## ZrSiC2 in P63mc, no. 186
r2SCAN results
cell volume V (Z = 2): 107.1 Å³

## Mo2Cs3I9 in R3m, no. 160
r2SCAN+rVV10 results
cell volume V (hexagonal axes): 1706 Å³
number of atoms in the cell: 42
volume per atom: 40.62 Å³